* Al2CS (P-4m2, #115), Si on the Al site (Si_Al), under the most favorable growth conditions for the defect: r2SCAN with HSE06 band edges formation energy with Fermi level in mid gap 0.05 eV
* Ti2WGe2 (P4/mbm, #127): r2SCAN meta-GGA plasma frequency 2.42 eV, rms Fermi velocity 3.40 ×10⁵ m/s, resistivity times mean free path 30.1 ×10⁻¹⁶ Ω m², lowest plasma frequency 2.37 eV, highest plasma frequency 2.45 eV, resistivity times mean free path along best axis 29.1 ×10⁻¹⁶ Ω m²
* HfCuSn (P63mc, #186): DFT-LDA density of states within about 0.2 eV of the Fermi level 0.395 states/eV per atom
* CrRu8 (I4/mmm): HSE06 hybrid DFT bulk modulus 345 GPa
* HfIrCuIn (F-43m, #216): r2SCAN meta-GGA mean Bader charge (Hf) 1.69 e, mean Bader charge (Ir) -1.81 e, mean Bader charge (Cu) -0.30 e, mean Bader charge (In) 0.42 e
* Mg3Hg2S4Se (I-4m2, #119): GGA-PBEsol volume 24 Å³ per atom
* Sm3CoGaS7 (P63, #173): r2SCAN meta-GGA electrons per atom (filled shells, S 3p) 4.7, band centre from the valence band top (filled shells, S 3p) -2.50 eV
* Co2Sn2Ge (P6/mmm, #191): r2SCAN meta-GGA magnetic moment 0.0 μB per atom
* LaNi4Cu (P-6m2, #187): r2SCAN meta-GGA states at the Fermi level per eV per atom of its element (La 5d) 0.27, states at the Fermi level per eV per atom of its element (La 4f) 0.042, states at the Fermi level per eV per atom of its element (Ni 3d) 0.85, states at the Fermi level per eV per atom of its element (Cu 3d) 0.11
* B6C (Cmcm, #63): r2SCAN meta-GGA formation energy 0.0 eV per atom
* cinnabar-type mercuric selenide (P3221, #154): r2SCAN+rVV10 energy above hull 0.0 meV/atom, cohesive energy 1.98 eV/atom, density 8.89 g/cm³, formation energy with spin-orbit coupling -0.259 eV/atom; vs experiment: HgSe (F-43m): cohesive energy = 80 kcal/mol; HgSe (cubic, F-43m): density = 8.21 g/cm³ (298 K); HgSe (sphalerite, F-43m): formation enthalpy = -58.6 kJ/mol
* GaAl2Te3 (C2/m, #12): DD-RSH-CAM with spin-orbit coupling calculated band gap 2.2 eV
* ZnGa2Se4 (zinc gallium selenide) (P-42m, #111), Ga on the Zn site (Ga_Zn), under the most favorable growth conditions for the defect: r2SCAN with HSE06 band edges formation energy with Fermi level in mid gap -0.22 eV
* SrRh2(SeO3)4 (P2/m), at 600 K: r2SCAN meta-GGA lattice thermal conductivity (a) 2.2 W/(m K), lattice thermal conductivity (b) 3.1 W/(m K), lattice thermal conductivity (c) 2.1 W/(m K)
* SrPdZn2 (R-3m): r2SCAN meta-GGA electrons per atom (filled shells, Pd 4d) 9.6, band centre from the Fermi level (filled shells, Pd 4d) -3.14 eV, electrons per atom (filled shells, Zn 3d) 10, band centre from the Fermi level (filled shells, Zn 3d) -7.50 eV
* C10H18N4O4S3 (P-1, #2): r2SCAN+rVV10 shifted to the HSE06 gap onset of direct absorption at 1 per μm 5.19 eV, calculated onset above band gap 0.20 eV, onset of direct absorption at 10 per μm 5.26 eV, direct absorption at 589 nm 0.00 per μm, efficiency of an ideal solar cell 0.5 μm thick by direct absorption 0.0 %
* YIr2In7 (I4/mmm, #139): r2SCAN meta-GGA field gradient Vzz (Y) 0.66 ×10²¹ V/m², field gradient's asymmetry (Y) 0.00
* SrLa3NiCoO8 (Pm, #6): r2SCAN+U Neel temperature 90 K, mean field temperature 319 K, Curie Weiss temperature 316 K, magnon bandwidth 201 meV
* K3La2BiS6 (C2/m): r2SCAN+rVV10 formation energy -1.8 eV per atom
* CaMg2Ag2Sn2(0001) (R-3m, #166), terminated by half a layer of Ca over Sn: r2SCAN meta-GGA outer atoms move out from slab middle (Ca) -0.49 Å
* Cd0.625V0.375S (P63mc, #186), chemically disordered alloy: r2SCAN+rVV10 mean nearest neighbour distances (Cd–S) 2.54 Å, mean nearest neighbour distances (V–S) 2.40 Å
* YGe3(010) on AlSb(100): r2SCAN+rVV10 shortest distance across 2.62 Å, interface dipole -1.74 eV
* Ba8AgAs5 (I-4, #82): r2SCAN+rVV10 electrons per atom (filled shells, As 4p) 4.9, band centre from the valence band top (filled shells, As 4p) -0.72 eV
* Bi4O4Se3 (Amm2): r2SCAN meta-GGA electrons per atom (filled shells, Se 4p) 4.5, band centre from the valence band top (filled shells, Se 4p) -2.49 eV
* In2O3–SiO2–WO3 glass (70.9 mol% In2O3, 17.1 mol% SiO2, 12 mol% WO3): r2SCAN+rVV10 (remark: a learned potential made the glass) mean Born charge (In) 3.30 e, mean Born charge (O) -2.11 e, mean Born charge (Si) 3.28 e, mean Born charge (W) 6.05 e
* In16Ge12Te72 glass (at.%): r2SCAN with HSE06's shift (remark: a learned potential made the glass; this method failed a lab check: Tauc gap, between like materials) calculated Tauc gap 0.628 eV
* Sr2CuTaO6 (Fm-3m, #225): r2SCAN meta-GGA largest spin moment within a sphere 1.03 μB
* MgH4O2Cl2 (C2/m, #12): HSE06 hybrid DFT calculated smallest direct gap 6.815 eV
* SrRh2O4 (Pnma, #62): r2SCAN meta-GGA volume 11 Å³ per atom
* wurtzite MgS (P63mc): r2SCAN meta-GGA electronic permittivity 3.76, ionic permittivity 2.57, refractive index 1.94, birefringence 0.022, reflectance below the gap 0.102, electronic polarisability 5.19 Å³ per formula unit; vs experiment: MgS (B1, Fm-3m): refractive index = 2.271 (at 589 nm); MgS (rock salt, Fm-3m): electronic permittivity = 5.1
* RbO(013)/Ge(100) stack, coincidence cell 4: r2SCAN+rVV10 with HSE06 band edges valence offset (film less substrate) -1.01 eV, conduction offset (film less substrate) 1.82 eV
* KB2NbO6 (R-3): MACE-MPA-0 (machine-learned potential) formation energy -2.6 eV per atom